First-principles data

compound & space group & method & result \\
\hline
PbO2 & Fm-3m & r2SCAN & unit cell volume 150.5 Å³; number of formula units Z 4; volume per atom 12.54 Å³ \\
RuCo$_2$Si$_6$ (ruthenium cobalt silicide) & P$\bar{3}$m1 & r2SCAN & unit cell volume 119.3 Å³; number of atoms in the cell 9 \\
half-Heusler TiNiSi & - & PBE & unit cell volume 173.5 Å³; number of formula units Z 4; volume per atom 14.46 Å³ \\
V$_4$C$_3$ (vanadium carbide) & Cmmm & PBEsol & unit cell volume (14 atoms) 135.5 Å³ \\
Ta-Co-Au compound TaCoAu$_2$ & P4mm & r2SCAN & unit cell volume 63.96 Å³; number of formula units Z 1; volume per atom 15.99 Å³ \\
ω-niobium metal & P6/mmm & LDA & unit cell volume (3 atoms) 52.37 Å³ \\
Na$_3$Ag$_2$AuF$_6$ (sodium silver gold fluoride) & C2/m & PET-MAD-S 1.6 (machine-learned potential) & unit cell volume 361.5 Å³; number of atoms in the cell 24 \\
RbNaBe$_2$P$_2$ (rubidium sodium beryllium phosphide) & P$\bar{3}$m1 & r2SCAN & unit cell volume 118.0 Å³; number of formula units Z 1 \\
Cd$_3$Zn$_3$S$_4$Se$_2$ & P3m1 & PBE & unit cell volume (12 atoms) 290.5 Å³; volume per atom 24.21 Å³ \\
Ba$_2$AuO$_2$F & R$\bar{3}$m & r2SCAN & unit cell volume (hexagonal axes, 18 atoms) 400.1 Å³ \\
SnSb$_2$Te$_4$ & R$\bar{3}$m & rVV10 & unit cell volume (hexagonal axes) 714.9 Å³; number of atoms in the cell 21; volume per atom 34.05 Å³ \\
Tl2WBr6 & Fm-3m & BEEF-vdW & unit cell volume 1229 Å³; number of formula units Z 4 \\
CdGeCO & P3m1 & r2SCAN & unit cell volume 61.07 Å³; number of formula units Z 1 \\
AlRuO$_4$ (aluminum ruthenium oxide) & P2$_1$/c & r2SCAN & unit cell volume 117.5 Å³; number of atoms in the cell 12; volume per atom 9.790 Å³ \\
BeCd$_3$S$_4$ (beryllium cadmium sulfide) & P$\bar{4}$3m & TPSS & unit cell volume 181.1 Å³; number of atoms in the cell 8 \\
Ca-Zn-Al compound CaZn$_3$Al$_2$ & Cmcm & r2SCAN & unit cell volume 443.0 Å³; number of atoms in the cell 24; volume per atom 18.46 Å³ \\
ScGaN2 & R-3m & r2SCAN & unit cell volume (hexagonal axes, 12 atoms) 125.2 Å³; volume per atom 10.44 Å³ \\
Pt$_6$TiSi$_2$ (platinum titanium silicide) & P$\bar{6}$ & r2SCAN & unit cell volume (9 atoms) 135.0 Å³ \\
PbCdTe$_2$ (lead cadmium telluride) & R$\bar{3}$m & LDA & unit cell volume (hexagonal axes, Z = 3) 350.6 Å³ \\
BaPdSi3 & I4mm & r2SCAN & unit cell volume (10 atoms) 199.4 Å³; volume per atom 19.94 Å³ \\
ordered MgHf$_{0.5}$Zr$_{0.5}$RhGa & P$\bar{4}$m2 & PBEsol & unit cell volume (8 atoms) 135.2 Å³ \\
Co-Ti-Al compound CoTi$_2$Al & R3m & PET-OMat-S (machine-learned potential) & unit cell volume (hexagonal axes) 180.5 Å³; number of formula units Z 3; volume per atom 15.04 Å³ \\
ZrS & P-62m & PBEsol & unit cell volume 115.2 Å³; number of atoms in the cell 6 \\
YRhB$_2$O$_6$ & P2$_1$/c & r2SCAN & unit cell volume 380.0 Å³; number of formula units Z 4 \\